| Compound | Symmetry | Case | Method | Remark | Result |
|---|---|---|---|---|---|
| SnTiO3 | P-1 | gallium incorporated on the tin sublattice, 1 in 6 | LDA | - | computed gap between the highest occupied and lowest unoccupied levels 0.467 eV |
| D019 trititanium aluminide | - | silver incorporated on the aluminum sublattice, 1 in 6 | HSE06 | - | computed gap between the highest occupied and lowest unoccupied levels 0.000 eV |
| tricalcium uranate | R-3 | neutral uranium vacancy (site 1 of 2), 40-atom cell | HSE06 | - | computed gap between the highest occupied and lowest unoccupied levels 2.724 eV; total spin moment m_s of the cell 6 μ_B; maximum spin magnetic moment on a single atom 0.938 μ_B |
| chalcopyrite zinc tin arsenide | I-42d | silicon incorporated on the tin sublattice, 1 in 8 | GGA-PBEsol | - | computed gap between the highest occupied and lowest unoccupied levels 0.034 eV |
| gadolinium tantalate | P2/c | rhenium incorporated on the tantalum sublattice, 1 in 4 | HSE06 | - | computed gap between the highest occupied and lowest unoccupied levels 2.215 eV; total spin moment m_s of the cell 30 μ_B; maximum spin magnetic moment on a single atom 6.952 μ_B |
| Rb2PdF3Cl | Amm2 | - | HSE06 | - | computed gap between the highest occupied and lowest unoccupied levels 3.618 eV |
| CsTlZn2Sb2 | P-3m1 | neutral Zn-on-Sb antisite, 24-atom cell | HSE06 | doubtful: the moment doesn't fit the electron count, so bands are partly filled on this k-mesh | computed gap between the highest occupied and lowest unoccupied levels 0.000 eV; total spin moment m_s of the cell 1.497 μ_B; maximum spin magnetic moment on a single atom 0.124 μ_B |